First-principles data

Calculations on AgZnNO4 (I-4) with AFQMC yield a cohesive energy of the solid of 3.240 eV atom⁻¹.
With r²SCAN+rVV10, we obtain for Rb3Y2AcSe6 (C2/m) an occupation n_4p per Se atom of 4.9 and an occupied Se 4p band center relative to the valence band maximum of -1.26 eV.
Calculations on La3CeO6 (R-3) with r²SCAN+U yield a principal EFG component Vzz at the La site of -15.0 ×10²¹ V/m², an EFG asymmetry (La) of 0.40, an abs(CQ) for La of 74.9 MHz and a highest La NQR frequency of 15.8 MHz.
Calculations on RuAg2O2F4 (C2/m) with SCAN+rVV10 yield a ΔEf of -1.3 eV atom⁻¹.
With r²SCAN+rVV10, we obtain for Na2Ca3Br6Cl2 (R-3m) an effective mass of holes in the a–b plane of 5.0 m0 and a hole effective mass along the c axis of 2.4 m0.
With r2SCAN, we obtain for the Mössbauer hyperfine parameters of 193Ir in YIrAl (Pbcm) an Ir isomer shift δ (vs. Ir metal) of 1.39 mm/s.
Calculations on orthorhombic CsH2AsO4 with r2SCAN (remark: signs depend on the cell's orientation) yield a NLO coefficient d31 of -0.78 pm/V, a NLO coefficient d32 of 0.27 pm/V and a NLO coefficient d33 of -0.20 pm/V.
With r2SCAN, we obtain for a pair of Cr_Ga and Ga_Cr antisite defects in Cr2GaC (P6_3/mmc) (charge: 0) a formation energy of a pair of neighbouring anti-site defects of 2.32 eV.
Calculations on K3V3O8 (P-3m1) with r²SCAN+U yield a distance to the convex hull of 0.0 meV atom⁻¹ and a crystallographic density Dx of 3.25 g/cm³.
With r2SCAN, we obtain for NaH3Se2O6 (P2_1/c) a dNN(H–O) of 1.01 Å, a dNN(Se–O) of 1.66 Å and a dNN(Na–O) of 2.33 Å.
Calculations on Sc2PdPtSb2 (Pm) with HSE06 yield a calculated minimum direct band gap of 0.66 eV, a calculated Eg (with SOC) of 0.45 eV and a calculated minimum vertical band gap in the presence of SOC of 0.54 eV.
Calculations on AgVF7 (Imma) with r2SCAN yield a crystallographic density Dx of 3.45 g/cm³, an E_compound − E_competing phases of 22 meV atom⁻¹ and a cohesive energy of the solid of 3.90 eV atom⁻¹.
With r2SCAN, we obtain for potassium diffusing interstitially in GaAs (q = +1) a migration energy (Em) for three-dimensional transport of 1.36 eV.
Calculations on NASICON-type CuTi2(PO4)3 with r²SCAN shifted to the HSE06 gap yield a calculated blueshift of the absorption onset from the bandgap of 0.05 eV, a threshold energy for direct absorption of 10 per micrometer of 2.37 eV, an α_dir(589 nm) of 0.00 per μm and a limiting efficiency of a 0.5-micrometre-thick solar cell based on the direct absorption spectrum of 17.9 %.
Calculations on SrGeN2 (C2/c) with r²SCAN shifted to the HSE06 gap yield a threshold energy for direct absorption of 1 per micrometer of 3.98 eV, a calculated blueshift of the absorption onset from the bandgap of 0.34 eV, a threshold energy for direct absorption of 10 per micrometer of 4.71 eV, an α_dir(589 nm) of 0.00 per μm and a limiting efficiency of a 0.5-micrometre-thick solar cell based on the direct absorption spectrum of 0.1 %.
With r²SCAN shifted to the HSE06 gap, we obtain for BaHo4Si5O17 (P2_1/m) (remark: 4f levels left out) a threshold energy for direct absorption of 1 per micrometer of 7.33 eV, a calculated blueshift of the absorption onset from the bandgap of 0.71 eV, a threshold energy for direct absorption of 10 per micrometer of 7.83 eV, an α_dir(589 nm) of 0.00 per μm and a limiting efficiency of a 0.5-micrometre-thick solar cell based on the direct absorption spectrum of 0.0 %.